First-principles data

compound; symmetry; case; method; remark; result
CrV₂S₄ (chromium vanadium sulfide); C2/m; -; r2SCAN meta-GGA; -; states at the Fermi level 0.027 per eV per atom
Ca₃AlN₃ (calcium aluminum nitride); P4/mmm; +2% axial strain along [001] at fixed cross-section; HSE06 hybrid DFT; -; lowest optical phonon at the zone centre (negative if imaginary) 113.8 cm⁻¹
C₆H₆AsBrO₃; P2₁/c; -; r²SCAN+rVV10; -; distance to the next valence band 0.00 eV
GeTaN3; Pmn21; -; r2SCAN meta-GGA; -; theoretical band gap 2.01 eV
Hf₃Bi₂Te₂ (hafnium bismuth telluride); C2/m; -; r²SCAN+rVV10; -; mean interband ε2 from 800 to 2500 nm 15
NaCaAs (sodium calcium arsenide); Pnma; -; r2SCAN meta-GGA; -; "energy above hull 23 meV/atom; cohesive energy 3.05 eV/atom; density 3.13 g/cm³"
TlCuZrTe3; P21/m; -; r²SCAN+rVV10; -; volume 28.9 Å³/atom
amorphous 55.8ZnO·21.2Ga₂O₃·23SnO₂; -; -; r²SCAN+rVV10; "a learned potential made the glass; this method failed its lab check; its conductivities tend to be low"; Allen-Feldman thermal conductivity (600 K) 0.938 W/(m K)
Y₃C (yttrium carbide); Immm; Zr_Y (site 1 of 2), sublattice concentration 1/27; HSE06 hybrid DFT; -; substitution energy -0.10 eV
Sr-La-Au compound SrLa₂Au₃; P4/mmm; -; r2SCAN meta-GGA; -; "plasma frequency 4.53 eV; rms Fermi velocity 5.38 ×10⁵ m/s; resistivity times mean free path 14.0 ×10⁻¹⁶ Ω m²; lowest plasma frequency 3.79 eV; highest plasma frequency 4.86 eV; resistivity times mean free path along best axis 11.8 ×10⁻¹⁶ Ω m²"
CdZnS₂ (cadmium zinc sulfide); Pna2₁; -; r2SCAN meta-GGA; -; "highest phonon frequency 331 cm-1; highest longitudinal phonon frequency at gamma 331 cm-1; mean phonon frequency 192 cm-1; Debye temperature of the mean phonon frequency 369 K; widest phonon gap 68 cm-1; zero point energy 35.7 meV/atom"
Ca2AgAuSb2; Pm; -; r²SCAN+rVV10; -; volume 25.6 Å³/atom
SnB₁₂H₁₂; C2/c; -; r2SCAN meta-GGA; -; formation energy -0.17 eV/atom
Al2O3; Pbca; at 600 K; r2SCAN meta-GGA; -; "lattice thermal conductivity (a) 10 W/(m K); lattice thermal conductivity (b) 8.8 W/(m K); lattice thermal conductivity (c) 8.8 W/(m K)"
Ni-Zn compound NiZn₃; Cm; (010) face, spin-unpolarized; r2SCAN meta-GGA; -; work function 4.68 eV
crystalline Ag3W on amorphous HfO2 with 4.5 O/nm² between them; -; -; r2SCAN meta-GGA; a learned potential made the glass; "work function of the parted electrode 5.770 eV; unrelaxed work of separation 3.242 J/m²"
Sc-Ni-Al compound Sc₃Ni₂Al₇; R3̄m; -; r2SCAN meta-GGA; -; "permittivity at 633 nm (ε1) 2.9; permittivity at 633 nm (ε2) 24"
Mg-Pt-In-Al compound Mg₄Pt₂InAl; P6̄m2; -; r2SCAN meta-GGA; -; volume 18.7 Å³/atom
Ba-Pt compound Ba₈Pt₅; R3̄m; -; r2SCAN meta-GGA; -; formation energy -0.76 eV/atom
Pu₂Br₂Cl₃; C2/m; -; r²SCAN+U; -; band centre from the Fermi level (filled shells, Cl 3p) -5.02 eV
C₂₀H₂₆MnN₄O₁₂S₂; P1̄; -; r²SCAN+rVV10; -; "field gradient Vzz (Mn) 1.88 ×10²¹ V/m²; field gradient's asymmetry (Mn) 0.38; quadrupole coupling size (Mn) 15.0 MHz; highest NQR line (Mn) 4.38 MHz; field gradient Vzz (S) 0.84 ×10²¹ V/m²; field gradient's asymmetry (S) 0.30"
Ba₃Hf₂O₇ (barium hafnium oxide); I4/mmm; gap: HSE06, wavelength: 589, thickness: 500; r²SCAN with independent particles and HSE06's gap, at long wavelengths; -; "long-wave refractive index by independent particles 1.981; long-wave birefringence by independent particles 0.023"
MgAg(111) on top of BaSi₂O₅(100); -; -; r²SCAN+rVV10; this method failed a lab check: work of separation; work of separation 0.961 J/m²
Pd-In-Sn compound Pd₅In₂Sn; I4/mmm; -; r2SCAN meta-GGA; -; "mean Bader charge (Pd) -0.41 e; mean Bader charge (In) 0.70 e; mean Bader charge (Sn) 0.66 e"
SnGeVO₆; P4₂nm; -; r²SCAN+U; -; bulk modulus 240 GPa
Ga3AlTeSe3; P3m1; +0.5% biaxial strain in the (0001) plane; HSE06+D3; -; strain normal to the (0001) plane -0.363 %
Cd₂B₂O₅; P1̄; -; r2SCAN meta-GGA; -; "electron Frohlich coupling 2.30; electron polaron binding 122 meV; electron polaron mass 0.69 m_e; hole Frohlich coupling 7.50; mean longitudinal polar phonon 51 meV"
GeₓMg₁₋ₓSe (x = 0.625); Pnma; random alloy; r²SCAN+rVV10; The semilocal gap was 0.12 eV narrower at other k-points than at the end members' valleys, so the gap is too wide by about that; "mean nearest neighbour distances (Ge–Se) 2.82 Å; mean nearest neighbour distances (Mg–Se) 2.76 Å"
BaLa₂Te₄ (barium lanthanum telluride); Cmcm; (001) face, terminated by BaTe over Te, from the bulk band edges; r²SCAN+rVV10; -; surface electron affinity 4.05 eV
CrSbBr₆; C2; -; r²SCAN+U+rVV10 shifted to the HSE06 gap; -; "theoretical onset above band gap 0.13 eV; onset of direct absorption at 10 per μm 3.34 eV; direct absorption at 589 nm 0.00 per μm; efficiency of an ideal solar cell 0.5 μm thick by direct absorption 8.3 %"
Zn-Ga-Al compound Zn₃GaAl₁₂; P4/mmm; -; r2SCAN meta-GGA; -; "nearest neighbours (Zn–Al) 2.79 Å; nearest neighbours (Al–Al) 2.80 Å; nearest neighbours (Ga–Al) 2.81 Å"
Rb3RhClF5; Cm; -; HLE17; -; theoretical band gap 2.59 eV